Calculated properties

formula, symmetry, case, theory, remark, result, experiment
anatase titanium dioxide, -, molybdenum-for-titanium substitution, DD-RSH-CAM, further charges may be stable, 300 K emission peak width (FWHM) for capture of a VBM hole by the +1 charge state 0.73 eV, -
strontium orthostannate (Sr2SnO4), Cmce, mobile holes (h⁺), r²SCAN + spin-orbit coupling, "The holes are so heavy that they may hop rather than move in bands, which the calculation assumes", 600 K Seebeck coefficient when doped to 1e+18 carriers per cubic centimeter 851 μV K⁻¹; 600 K Seebeck coefficient when doped to 1e+19 carriers per cubic centimeter 653 μV K⁻¹; 600 K Seebeck coefficient when doped to 1e+20 carriers per cubic centimeter 455 μV K⁻¹; 600 K Seebeck coefficient when doped to 1e+21 carriers per cubic centimeter 259 μV K⁻¹, -
Sc-Co-Ni-Pt compound Sc4CoNi2Pt, R-3m, -, r²SCAN, -, average net Bader charge per Sc atom 1.53 e; average net Bader charge per Co atom -1.39 e; average net Bader charge per Ni atom -1.28 e; average net Bader charge per Pt atom -2.17 e, -
YCu3Te3, R-3, -, r²SCAN, -, G-modulus 15.3 GPa; E-modulus 41.9 GPa; Poisson ratio 0.37; D_calc 6.58 g/cm3; bulk modulus (K) 51.7 GPa; universal elastic anisotropy index 5.8, "YCu3Te3 (trigonal, P-3): density = 6.3 g/cm³ (X-ray)"
GeO2, Pna21, -, r²SCAN, -, elastic modulus c11 45.0 GPa; elastic modulus c12 12.5 GPa; elastic modulus c13 5.3 GPa; elastic modulus c22 38.8 GPa; elastic modulus c23 8.6 GPa; elastic modulus c33 52.1 GPa, -
Cr4Se3S3, R3, -, r²SCAN, -, "electron DOS effective mass 3.9 m₀; effective density of states at the conduction band edge at 300 K 1.9e+20 per cm³; separation between the lowest conduction band and the next one of the same spin 0.00 eV; hole mass 0.82 m₀; m*_DOS,h 1.3 m₀; effective density of states in the valence band at 300 K 3.6e+19 per cm³", -
Sc2Se3, P21/m, at 300 K, r²SCAN+rVV10, -, "median heat-carrier speed in the most thermally conductive direction 1.7 km/s; median phonon lifetime (heat-carrying modes, κ_max direction) 10 ps", -
thallium lead neptunium telluride Tl3Pb2NpTe6, C2/m, -, r²SCAN+rVV10, -, convex hull distance ΔE_hull 55 meV per atom; cohesive energy of the solid 3.32 eV per atom; D_calc 8.11 g/cm3; formation energy per atom including spin-orbit coupling -0.496 eV per atom, -
Sr-Y-Zn compound SrYZn10, Pmmm, -, r²SCAN, -, calculated energy gap 0.00 eV, -
Sr-Cu-Al compound SrCu9Al4, I4/mcm, -, r²SCAN, -, real part of the dielectric constant at a wavelength of 633 nm -10; ε_2 at 633 nm 11, -
tantalum oxide Ta3O8, Pmma, -, r²SCAN, -, DOS at E_F with SOC 0.24 per eV per atom; cohesive energy including spin-orbit coupling 6.97 eV per atom, -
magnesium nickel oxide Mg5Ni3O8, R-3m, -, HSE, -, calculated energy gap 5.24 eV, -
calcium indium nitride Ca4In2N, I41/amd, "neutral calcium-site vacancy, 8e (0, 0.25, 0.79), Ca-rich environment", r²SCAN, -, E_form 2.37 eV, -
W(110)–Al2O3(11−20) (corundum type) interface, -, -, r²SCAN+rVV10, -, interfacial separation 1.63 angstrom, -
CrSiO3, C2/c, -, r²SCAN+U shifted to the HSE06 gap, -, "n (λ = 589 nm, E at 16° to a) 1.74; refractive index for 589 nm light polarised parallel to the b-axis 1.75; principal refractive index at 589 nm (axis inclined 38° to c) 1.79", -
cesium lithium bismuth antimonide Cs4Li2BiSb, P-6m2, -, r²SCAN+rVV10, -, calculated energy gap 0.81 eV, -